{"compound": "R3m BaTiO3(11-20) on P3121 BaZnO2(01-12)", "method": "r²SCAN+rVV10 with HSE06 band edges", "VBM of BaTiO3 relative to BaZnO2 [eV]": -0.510, "CBM of BaTiO3 relative to BaZnO2 [eV]": -0.824}
{"compound": "cubic CdSe(100) grown on zinc-blende ZnTe(100), fit 2", "method": "hybrid DFT (HSE06)", "VBM of CdSe relative to ZnTe [eV]": -0.91, "lab value": "the interface of ZnTe with CdSe: valence band offset 0.64 eV (in size)"}
{"compound": "Fm-3m KBr(100) on P63/mmc MoTe2(0001)", "method": "r²SCAN+rVV10 with HSE06 band edges", "VBM of KBr relative to MoTe2 [eV]": -1.63, "CBM of KBr relative to MoTe2 [eV]": 2.67}
{"compound": "tetragonal XeF2(110) grown on TiO2(100) [P4_2/mnm]", "method": "r²SCAN+rVV10 with HSE06 band edges", "VBM of XeF2 relative to TiO2 [eV]": 0.382, "CBM of XeF2 relative to TiO2 [eV]": 0.888}
{"compound": "hexagonal CdS(11-20) grown on cubic BeSe(110)", "method": "r²SCAN+rVV10 with HSE06 band edges", "VBM of CdS relative to BeSe [eV]": -0.736, "CBM of CdS relative to BeSe [eV]": -1.88}
{"compound": "tetragonal Zr3GeO8(001) grown on cubic Cs2SnCl6(100)", "method": "r²SCAN+rVV10 with HSE06 band edges", "VBM of Zr3GeO8 relative to Cs2SnCl6 [eV]": -0.57, "CBM of Zr3GeO8 relative to Cs2SnCl6 [eV]": 1.23}
{"compound": "cubic CsF(100) grown on orthorhombic Sr3Sn2O7(100)", "method": "r²SCAN+rVV10 with HSE06 band edges", "VBM of CsF relative to Sr3Sn2O7 [eV]": -2.65, "CBM of CsF relative to Sr3Sn2O7 [eV]": 0.56}
{"compound": "tetragonal LaOBr(001) grown on rhombohedral Bi2Se3(0001)", "method": "r²SCAN+rVV10 with HSE06 band edges", "VBM of LaOBr relative to Bi2Se3 [eV]": -1.89, "CBM of LaOBr relative to Bi2Se3 [eV]": 2.92}